Sc$_{2}$Cu$_{2}$Al (space group P4/mbm)
functional: r2SCAN
mean Bader charge (Sc): 1.53 e
mean Bader charge (Cu): -1.45 e
mean Bader charge (Al): -0.15 e

Os$_{4}$Al$_{13}$ (space group C2/m)
functional: r2SCAN
electrons per atom (filled shells, Os 5d): 7.4
band centre from the Fermi level (filled shells, Os 5d): -2.93 eV
electrons per atom (filled shells, Al 3p): 2.1
band centre from the Fermi level (filled shells, Al 3p): -4.21 eV

Zr$_{3}$SiC (space group Pm$\bar{3}$m)
functional: PBEsol
Poisson's ratio (Hill average): 0.399
longitudinal speed of sound in a polycrystal: 5.704 km/s
transverse speed of sound in a polycrystal: 2.338 km/s
elastic Debye temperature: 303.9 K

CrTa$_{2}$O$_{5}$N (space group Pmn2$_{1}$)
functional: r2SCAN+U
remark: without LO-TO splitting
top optical phonon: 869 cm-1

TiTa2C2 (space group Immm)
functional: SevenNet-0 (machine-learned potential)
lowest optical phonon at the zone centre (negative if imaginary): 122.1 cm⁻¹

Mg2Ir5ZnP2 (space group P4/mbm)
functional: r2SCAN
states at the Fermi level per eV per atom of its element (Ir 5d): 0.27
states at the Fermi level per eV per atom of its element (Zn 3d): 0.015
states at the Fermi level per eV per atom of its element (P 3p): 0.13

Cu$_{2}$GaAlS$_{4}$ (space group I$\bar{4}$), +3% uniaxial strain along [110]
functional: r2SCAN
mean electron mass: 0.22 m_e

PtGaTaO$_{6}$ (space group P4$_{2}$nm), at 300 K
functional: r2SCAN
lattice thermal conductivity (a): 14 W/(m K)
lattice thermal conductivity (b): 14 W/(m K)
lattice thermal conductivity (c): 15 W/(m K)

Ti2TaZn2 (space group I4/mmm)
functional: r2SCAN
density: 8.42 g/cm³

Li2MnCl5 (space group Cm)
functional: r2SCAN+U
electron density of states mass: 2.6 m_e
effective density of conduction states at 300 K: 1e+20 per cm³
distance to the next conduction band of its spin: 2.51 eV
hole mass: 4.8 m_e
hole density of states mass: 8.5 m_e
effective density of valence states at 300 K: 6.2e+20 per cm³

Rb$_{2}$K$_{2}$AuICl$_{2}$ (space group P2/m)
functional: r2SCAN+SOC
hole mass (harmonic mean over directions): 1.699 m_e
energy of mixing from Rb4AuICl2 and K4AuICl2 in the P2/m structure: 10.62 meV/atom

amorphous (ZnO)$_{0.817}$(Ga$_{2}$O$_{3}$)$_{0.13}$(In$_{2}$O$_{3}$)$_{0.053}$
functional: r2SCAN+rVV10
remark: a learned potential made the glass; this method failed its lab check; its conductivities tend to be low
Allen-Feldman thermal conductivity at 300 K: 0.762 W/(m K)
thermal diffusivity at 300 K: 0.289 mm²/s

SrMg2Au (space group Cmcm), neutral Mg vacancy, Mg-rich
functional: r2SCAN
unrelaxed formation energy: 1.32 eV

BaZnO2 (space group P3121)
functional: HSE06
calculated least direct gap: 3.96 eV
calculated band gap with spin-orbit coupling: 3.94 eV

NbPd$_{2}$Se$_{3}$ (space group P2$_{1}$/m)
functional: r2SCAN+rVV10
plasma frequency: 2.18 eV
rms Fermi velocity: 2.47 ×10⁵ m/s
resistivity times mean free path: 28.9 ×10⁻¹⁶ Ω m²
lowest plasma frequency: 1.10 eV
highest plasma frequency: 2.98 eV
resistivity times mean free path along best axis: 17.4 ×10⁻¹⁶ Ω m²

La$_{4}$AsPS$_{2}$ (space group P2/m)
functional: r2SCAN+rVV10
resistivity times mean free path along worst axis: 22.4 ×10⁻¹⁶ Ω m²

Y$_{3}$ScO$_{4}$Br$_{4}$ (space group Amm2)
functional: HSE06
calculated least direct gap: 5.39 eV
calculated band gap with spin-orbit coupling: 5.11 eV
calculated least direct gap with spin-orbit coupling: 5.26 eV

TiFeIrAl (space group F$\bar{4}$3m), (111) surface plane, no spin
functional: r2SCAN
remark: may be polar
surface energy: 3.23 J/m2

BaGaPO (space group P3m1)
functional: r2SCAN
bulk modulus: 66 GPa

TiGa$_{2}$ (space group Cmmm)
functional: r2SCAN
colour CIELAB (L*): 78
colour CIELAB (a*): -3
colour CIELAB (b*): 4
colour CIELAB (C*): 5

Li$_{4}$CdGe$_{2}$TeSe$_{6}$ (space group Cc)
functional: the study of doping limits (r2SCAN+rVV10, against HSE06's band edges)
p-type doping limit above the valence-band top: 0.97 eV
n-type doping limit below the conduction-band bottom: 1.14 eV
lower doping limit: 0.97 eV

Ir(111) with a ZrTe$_{2}$(0001) overlayer
functional: r2SCAN+rVV10
work of separation: 1.31 J/m²
shortest distance across: 2.60 Å
contact potential: -0.56 eV

Rb$_{2}$SrThS$_{4}$ (space group P2/m), $\mathrm{La_{Sr}}$, in the growth that favours it most
functional: r2SCAN+rVV10 with HSE06 band edges
remark: further charges may be stable
formation energy with Fermi level at valence band top (charge +1): -2.79 eV
formation energy with Fermi level at valence band top (charge 0): 0.09 eV

LiAgCl4 (space group C2/c)
functional: r2SCAN+rVV10
nearest neighbours (Ag–Cl): 2.32 Å
nearest neighbours (Li–Cl): 2.52 Å

monoclinic hafnium oxide (space group P2$_{1}$/c), $\mathrm{Ca_{Hf}}$–$\mathrm{Al_{Hf}}$ complex
functional: HSE06
net spin moment (charge -3): 0 μB

Tb$_{3}$InS$_{6}$ (space group Pnnm)
functional: r2SCAN
shear modulus: 42.2 GPa
Young's modulus: 109 GPa
Poisson ratio: 0.29
density: 6.05 g/cm³
hydrostatic bulk modulus: 86.7 GPa
universal anisotropy index: 0.10

NiAs-type ScTe (space group P63/mmc), +2% biaxial strain in the (11-20) plane, other dimensions held
functional: HSE06
calculated band gap: 0.00 eV

HfTiFe3P2 (space group R3m)
functional: r2SCAN
hole mass (harmonic mean over directions): 0.516 m_e
median energy of the optical transitions: 2.797 eV

Ta$_{2}$CrB$_{6}$ (space group P6/mmm)
functional: r2SCAN
density: 10.10 g/cm³
energy above competing phases: 35 meV/atom
cohesive energy: 6.88 eV/atom
states at Fermi level: 0.20 per eV per atom

VNi9Ge2 (space group P4/mmm)
functional: r2SCAN
remark: metallic, and in good metals electrons carry most of the heat
bulk over shear modulus: 2.21
longitudinal sound speed: 6.24 km/s
transverse sound speed: 3.32 km/s
mean sound speed: 3.70 km/s
Debye temperature: 496 K
minimum lattice thermal conductivity: 1.5 W/(m K)

K3Np2TiS6 (space group C2/m)
functional: r2SCAN
site moments (Np): 3.61 μB
site moments (Ti): 0.93 μB

Eu2SnO4 (space group Pbam)
functional: r2SCAN
resistivity times mean free path along worst axis: 138 ×10⁻¹⁶ Ω m²
spin polarisation of current: -64 %